[r2SCAN meta-GGA] La2IrCu3Ga4 (space group P-4m2): volume = 18 Å³ per atom
[Hartree-Fock] SrMg2BiSb (space group #63): volume = 33 Å³ per atom
[r²SCAN+U] LaBi3Fe4O12 (space group #6): volume = 12 Å³ per atom
[r²SCAN+rVV10] Cs8HgTl4In6 (space group #161): volume = 45 Å³ per atom